DFT results

Q: What does GGA-PBEsol give for As4 Ir1 Rh3 Zr4 [P4̄3m, no. 215]?
A: The average electron effective mass is 0.57 m_0.

Task: estimate the r²SCAN result for Al1 Ir1 La1 Zn2 [Imm2, no. 44].
Answer: main component Vzz of the EFG tensor at La 10.6 ×10²¹ V/m², EFG asymmetry parameter η at the La site 0.28, magnitude of the La quadrupole coupling constant 52.7 MHz, position of the highest-frequency peak in the lanthanum NQR spectrum 11.2 MHz, main component Vzz of the EFG tensor at Al 2.27 ×10²¹ V/m² and EFG asymmetry parameter η at the Al site 0.17

Task: estimate the HSEsol, of the electrons alone, at long wavelengths result for Bi2 Nb2 O9 Sr1 [Cmc2₁, no. 36].
Answer: refractive index anisotropy (Δn) 0.020 and refr. index 2.266

Task: estimate the r²SCAN result for HgBeS2 [R3m].
Answer: lowest Γ-point phonon frequency excluding acoustic modes (imaginary reported as negative) 55.24 cm-1

Task: estimate the r²SCAN result for rhombohedral SmOF.
Answer: rms thermal displacement of Sm atoms parallel to c at 298 K 0.064 angstrom, root-mean-square displacement of samarium perpendicular to the c axis at 298 K 0.063 angstrom, rms thermal displacement of O atoms parallel to c at 298 K 0.076 angstrom, root-mean-square displacement of oxygen perpendicular to the c axis at 298 K 0.073 angstrom, rms thermal displacement of F atoms parallel to c at 298 K 0.085 angstrom and root-mean-square displacement of fluorine perpendicular to the c axis at 298 K 0.089 angstrom

Task: estimate the HSE06 with r2SCAN's spin-orbit shift result for a CdPSe₃/WTe₂ van der Waals heterostructure.
Answer: calculated Eg(WTe₂) 1.139 eV and calculated Eg(CdPSe₃) 2.368 eV

Task: estimate the r2SCAN+rVV10 result for Nb2 Se9 [P1̄, no. 2] (T/K = 300).
Answer: median vg of heat-carrying phonons along the κ_max direction 1.6 km/s and median τ of heat-carrying phonons along the κ_max direction 13 ps

Q: What does r2SCAN+rVV10 give for C₁₃H₉ClOS [P2₁, no. 4]?
A: The mh* (∥ b) is 1.3 m_0 and the a-axis hole mass mh,a is 21 m_0.